DFT results

Crystal, Symmetry, Theory, Remark, Result
GeSi2O6, C2, LDA, -, unit cell volume (Z = 2) 217.7 Å³; volume per atom 12.10 Å³
tetragonal IrNiSi4, P4/mmm, r2SCAN, -, conventional cell volume 84.84 Å³; number of atoms in the cell 6
triclinic Sb2OSeS, P1, MS1, "doubtful: the cells may differ in a second way, such as a distortion that only some of them made, so their differences needn't come from the stated change", volume of the unit cell (Z = 2) 252.0 Å³
trigonal Nb5TiB6S6, P31m, r2SCAN, -, unit-cell volume 260.6 Å³; number of atoms in the cell 18